| formula | symmetry | system | theory | remark | result |
|---|---|---|---|---|---|
| Ti4MoSe4 | I4/m | - | r²SCAN | metallic, and in good metals electrons carry most of the heat | bulk/shear modulus ratio 1.65; vl 5.26 km s⁻¹; vt 3.05 km s⁻¹; mean acoustic wave velocity 3.38 km s⁻¹; Debye temperature 384 K; minimum lattice thermal conductivity 0.92 W/m-K |
| Ba2Pd6SnAs | R-3m | - | r²SCAN | - | principal EFG component Vzz at the Ba site -3.43 ×10²¹ V/m²; ηQ(Ba) 0.00; magnitude of e²qQ/h at the Ba site 19.6 MHz; highest NQR transition frequency for Ba 9.78 MHz; principal EFG component Vzz at the Sn site -22.6 ×10²¹ V/m²; ηQ(Sn) 0.00 |
| LiGa3SnP4 | R3m | - | HSE | - | computed electronic band gap 1.63 eV |
| TlTeF5 | Pnma | - | r2SCAN+rVV10 | - | average on-site force constant of Tl 35 N/m; average on-site force constant of Te 476 N/m; average on-site force constant of F 112 N/m |
| Mg2In3Sn3 | Pmmm | (001) surface, ending in half a plane of Sn over MgIn | r²SCAN | - | γ_surf 0.48 J m⁻² |
| CrMoS4 | P-6m2 | at 600 K | r2SCAN+rVV10 | - | median phonon mean free path for heat conduction 56 nm; median speed of heat-carrying phonons 3.8 km s⁻¹; thermal-conductivity-weighted median phonon lifetime 11 ps |
| Zr6RhSn2 | P-62m | - | r²SCAN | - | total DOS at the Fermi energy calculated with SOC 0.92 per eV per atom |
| CaPbO2S | P4mm | - | GGA-PBEsol | - | lowest q = 0 optical phonon frequency ν_opt (minus sign if imaginary) 94.14 cm^-1 |